First-principles data

PBEsol predicts that intermetallic BaMg$_2$Cu$_2$ (I4/mmm) has a cell volume of 227.2 Å³ and a number of atoms in the cell of 10.
PBE gives Ta4Cu3Al3Si2 (Amm2) a cell volume (Z = 2) of 344.4 Å³.
r2SCAN predicts that SrCaMnBiO6 (Cm) has a cell volume (Z = 2) of 256.6 Å³.
optB86b-vdW predicts that RhSeBr (P63mc) has a cell volume of 134.4 Å³, a number of atoms in the cell of 6 and a volume per atom of 22.40 Å³.
PBEsol gives intermetallic Mg$_3$Sn (Cmmm) a cell volume of 181.9 Å³, a number of formula units Z of 2 and a volume per atom of 22.73 Å³.
SevenNet-0 (machine-learned potential) predicts that sodium metabismuthate (R$\bar{3}$c) has a cell volume (hexagonal axes) of 420.0 Å³ and a number of atoms in the cell of 30.
r2SCAN gives BaGa2Te4 (Cccm) a cell volume of 1009 Å³ and a number of formula units Z of 4.
PBE gives nickel hafnium oxide (NiHfO$_3$) (R$\bar{3}$) a cell volume (hexagonal axes, Z = 6) of 345.6 Å³ and a volume per atom of 11.52 Å³.
r2SCAN+rVV10 gives IOSeU (R3m) a cell volume (hexagonal axes) of 286.1 Å³ and a number of atoms in the cell of 12.
AM05 gives cobalt gallium germanide (Co$_2$Ga$_2$Ge) (P$\bar{3}$m1) a cell volume of 65.73 Å³ and a number of atoms in the cell of 5.
r2SCAN+rVV10 predicts that trifluoramine (R$\bar{3}$) has a cell volume (hexagonal axes, Z = 6) of 324.5 Å³.
PBEsol gives C3Si5 (P-4m2) a cell volume of 97.08 Å³ and a number of atoms in the cell of 8.